First-principles data

When NiGe(BO3)2 (R-3, #148) is calculated with HSE06 (remark: the magnetic order is undecided), the magnetic moment is 2.0 μB/formula unit. When VPt3 (P63/mmc) is calculated with LDA, the net magnetic moment is 0.00 μB/formula unit. When GeBrF (P21/c, #14) is calculated with r2SCAN+rVV10, the total magnetic moment is 0.00 μB per formula unit. We ran r2SCAN on GdGaO2 (P21/m, #11) (remark: the magnetic order is undecided) and found that its total spin moment is 0.00 μB/formula unit.